Calculated properties

[r2SCAN with HSE06 band edges] Mg₃Nb₂O₈ in Cmce, Cl_O center, 8f position, fractional coordinates 0, 0.0, 0.24, synthesis conditions most favouring the defect (remark: further charges may be stable): defect formation energy ΔH_D,q (q = +1, E_F = E_V) = -3.19 eV, defect formation energy ΔH_D,q (q = 0, E_F = E_V) = 1.56 eV
[r2SCAN with HSE06 band edges] LaCO in C2/m, Hᵢ center: no. of unpaired electrons for defect charge +1 = 0.00, no. of unpaired electrons for defect charge 0 = 1, no. of unpaired electrons for defect charge -1 = 0.00
[r2SCAN+rVV10] trigonal germanium dioxide (101̄1)/Sr₄P₂O(001) interface: work of separation = 1.69 J/m², minimum atom–atom distance between film and substrate = 2.26 Å, interfacial dipole = 1.75 eV
[r2SCAN] Cu₁₀Zn₄FeGe₅S₂₀ in C2: bulk modulus K = 83 GPa
[r2SCAN+rVV10 with HSE06 band edges] P3121 Te(10-10) on P-62m CaP(10-10): VBO (Te relative to CaP) = -0.01 eV, CBO (Te relative to CaP) = -0.62 eV
[r2SCAN] La₂ScPd₄Sb₃ in P4̄m2: bare conduction-electron plasma energy E_p = 2.35 eV, minimum principal-axis bare plasma energy ħω_p,min = 1.57 eV, lowest volume plasmon energy E_p = 12.88 eV, percentage of solar radiation absorbed by an opaque slab = 51 %, daylight transmittance of a 10 nm film = 32 %, width of the hyperbolic frequency range = 0.00 eV
[r2SCAN] Y3RuGa3Sn2 in P-62m: mean imaginary dielectric constant ε₂ due to interband transitions at wavelengths of 800 to 2500 nm = 22
[r2SCAN] La₂Cu₃ZnGe₄ in P4̄m2: 5d orbital population per La atom (occupied states) = 2.3, La 5d-band center vs. E_F (occupied states) = -2.79 eV, 4f orbital population per La atom (occupied states) = 0.2, La 4f-band center vs. E_F (occupied states) = -1.80 eV, 3d orbital population per Cu atom (occupied states) = 9.7, Cu 3d-band center vs. E_F (occupied states) = -3.48 eV
[r2SCAN with HSE06 band edges] Ba₂Ca(BO₃)₂ in C2/m, V_O center, crystallographic position 8j, x/a = 0.02, y/b = 0.28, z/c = 0.27: trap level E_t − E_v (2+/+) = 2.77 eV, trap depth E_c − E_t (2+/+) = 3.12 eV, trap level E_t − E_v (+/0) = 3.35 eV, trap depth E_c − E_t (+/0) = 2.54 eV, trap level E_t − E_v (0/-) = 5.51 eV, trap depth E_c − E_t (0/-) = 0.39 eV
[r2SCAN + spin-orbit coupling] filled skutterudite ThRu₄P₁₂, free carriers (electrons) (remark: The undoped crystal's own electrons and holes change the coefficient by 10 μV/K or more up to 10¹⁹ per cm³ at 300 K, up to 10²⁰ at 600 K and up to 10²⁰ at 900 K, and the second set's often at heavier doping and lower temperature too. Those values, of which some even have their sign reversed, hang on the gap, and on giving electrons and holes the same relaxation time. r2SCAN usually makes a gap too narrow. HSE06 gives these bands a gap of 0.37 eV): S (600 K, doping 1e+18 cm⁻³) = 70 μV K⁻¹, S (600 K, doping 1e+19 cm⁻³) = -3 μV K⁻¹, S (600 K, doping 1e+20 cm⁻³) = -321 μV K⁻¹, S (600 K, doping 1e+21 cm⁻³) = -184 μV K⁻¹
[r2SCAN+U] CsAgNiF₅ in Imma: atomic volume = 17 Å^3/atom
[HSE06] RbTiVS₄ in Cm: computed energy band gap = 1.1 eV
[r2SCAN] AuAsP₂O₈ in C2/m (remark: has imaginary modes): frequency of the most unstable phonon mode = -99 cm-1, highest phonon frequency ω_max = 1308 cm-1, zone-center wavenumber ν_LO of the highest longitudinal mode = 1307 cm-1
[HSE06 + spin-orbit coupling] Ba₃HfSn₂O₉ in P3̄m1, hole-type charge carriers: (S²σ/τ)_max at T = 300 K = 32 ×10¹⁰ W/(m K² s), (S²σ/τ)_max at T = 600 K = 51 ×10¹⁰ W/(m K² s), (S²σ/τ)_max at T = 900 K = 61 ×10¹⁰ W/(m K² s)
[r2SCAN] HfZrC in C2/m (remark: metallic, and in good metals electrons carry most of the heat): Pugh's ratio B/G = 2.14, longitudinal sound velocity = 4.78 km/s, shear wave velocity = 2.57 km/s, Debye sound velocity v_D = 2.87 km/s, θ_Debye = 333 K, κ_ph,min = 0.84 W/(m·K)
[r2SCAN] Sr₂AuIn₇ in P4mm: plasma frequency = 4.38 eV, Fermi velocity v_F (rms) = 9.21 ×10⁵ m/s, product of electrical resistivity ρ and carrier mean free path λ = 24.9 ×10⁻¹⁶ Ω m², smallest intraband plasma frequency = 2.17 eV, highest plasma frequency ω_p in any direction = 5.14 eV, product of resistivity and electron mean free path along the most favourable axis = 18.5 ×10⁻¹⁶ Ω m²
[HSE06] HfₓZr₁₋ₓO₂ (x = 0.5) in Pbca, configurationally random alloy: computed E_gap with SO coupling = 5.57 eV, computed lowest direct bandgap = 5.78 eV, computed band gap bowing parameter = 0.36 eV
[HSE06] CsLuSe₂ in R3̄m: computed energy band gap = 2.6 eV
[r2SCAN] CaAu₂Al₃ in C2/m: first-neighbor distance r(Au–Al) = 2.50 Å, first-neighbor distance r(Ca–Al) = 3.20 Å, first-neighbor distance r(Ca–Au) = 3.21 Å
[HSE06] CdSb₂F₈ in C2/m: computed lowest direct bandgap = 5.57 eV, computed E_gap with SO coupling = 5.39 eV
[r2SCAN with HSE06 band edges] TiGeO4 in Cmmm, Al on Ti's site (remark: further charges may be stable): no. of unpaired electrons for defect charge 0 = 1, no. of unpaired electrons for defect charge -1 = 0.00
[r2SCAN+rVV10 with HSE06 band edges] MgCdTe₂ in Pmc2₁, V_Mg center (remark: further charges may be stable): no-phonon line energy for electron trapping by the defect in charge state -1 = 1.28 eV, d_FC (electron capture, initial charge state -1) = 0.35 eV, ⟨ħω⟩ (e⁻ capture, initial q = -1) = 17 meV, HR factor S, lower limit (e⁻ capture, charge state -1) = 21.0, classical barrier height E_b for radiationless electron capture at defect charge -1 = 0.61 eV, emission maximum assuming radiative electron capture by a center of charge -1 = 0.92 eV
[r2SCAN] K₂HgBr₃Cl in Cm: computed energy band gap = 2.4 eV
[r2SCAN+rVV10] K₃LaNp₂Te₆ in C2/m: effective mass of electrons along the crystallographic b axis = 0.39 m_0, electron mass 8° off the a-axis = 0.57 m_0, electron effective mass at 8° from the normal to the ab plane = 0.77 m_0